Th<sub>5</sub>As<sub>6</sub>Br<sub>2</sub> in C2, monoclinic
functional: r2SCAN+rVV10
E<sub>form</sub>: -1.45 eV/atom

lithium beryllium arsenide LiBeAs in P6<sub>3</sub>mc, hexagonal
functional: r²SCAN
E<sub>form</sub>: -0.55 eV/atom

Li<sub>2</sub>CoGeO<sub>4</sub> in Pc, monoclinic
functional: PBE
E<sub>form</sub>: -1.65 eV/atom

BPS4 in I222
functional: r2SCAN+rVV10
E<sub>form</sub>: -0.35 eV/atom

AlSiTe<sub>3</sub> in R-3, rhombohedral
functional: r²SCAN
E<sub>form</sub>: -0.34 eV/atom

thallium copper hafnium selenide Tl<sub>2</sub>Cu<sub>2</sub>HfSe<sub>4</sub> in C2/m, monoclinic
functional: r2SCAN+rVV10
E<sub>form</sub>: -0.77 eV/atom

rubidium actinium sulfide RbAcS<sub>2</sub> in R-3m, rhombohedral
functional: PBE
E<sub>form</sub>: -1.89 eV/atom

fergusonite LuNbO4 in C2/c
functional: r2SCAN+rVV10
E<sub>form</sub>: -3.48 eV/atom

Ba-Zn compound BaZn<sub>2</sub> in P6/mmm, hexagonal
functional: r²SCAN
E<sub>form</sub>: -0.20 eV/atom

ordered Mg<sub>0.5</sub>Zn<sub>0.5</sub>O in I4<sub>1</sub>/amd, tetragonal
functional: PBE
E<sub>form</sub>: -1.99 eV/atom

LiSrH2I in P4/nmm
functional: r²SCAN
E<sub>form</sub>: -0.91 eV/atom

MnCrSbO6 in P312
functional: r²SCAN
E<sub>form</sub>: -1.89 eV/atom

GeO2 in P-31m
functional: r²SCAN
E<sub>form</sub>: -1.69 eV/atom
experiment: GeO2 (hexagonal, P3121): formation enthalpy = -132.58 kcal/mol, or -1.9164 eV/atom (298 K, fluorine bomb calorimetry)

La-Au-In compound LaAu<sub>3</sub>In<sub>4</sub> in P4/mmm, tetragonal
functional: r²SCAN
E<sub>form</sub>: -0.55 eV/atom

NaPd2AuSb in P4/nmm
functional: PBE
E<sub>form</sub>: -0.30 eV/atom

sodium europium gold silicide NaEuAu<sub>5</sub>Si<sub>3</sub> in P4mm, tetragonal
functional: r²SCAN
E<sub>form</sub>: -0.38 eV/atom

Mg2AuGa3 in R-3m
functional: r²SCAN
E<sub>form</sub>: -0.16 eV/atom

Pa-U compound Pa<sub>4</sub>U in C2/m, monoclinic
functional: r²SCAN
E<sub>form</sub>: 0.06 eV/atom

MoReS2Se2 in Cm, sheet, 1 layer
functional: LDA
remark: doubtful: it includes the strain energy of another functional's geometry
E<sub>form</sub>: -0.55 eV/atom

AgTe2I in P21
functional: r2SCAN+rVV10
E<sub>form</sub>: -0.14 eV/atom

AcNiSn in Pnma
functional: r²SCAN
E<sub>form</sub>: -0.53 eV/atom

Ru-Cu-Al compound Ru<sub>2</sub>CuAl in I-4m2, tetragonal
functional: SevenNet-l3i5 (machine-learned potential)
E<sub>form</sub>: -0.14 eV/atom

Eu-Ir-Ga-Sn compound EuIrGaSn in Amm2, orthorhombic
functional: r²SCAN
E<sub>form</sub>: -0.66 eV/atom

potassium iron titanium oxide KFeTi<sub>2</sub>O<sub>6</sub> in Imm2, orthorhombic
functional: r²SCAN
E<sub>form</sub>: -2.74 eV/atom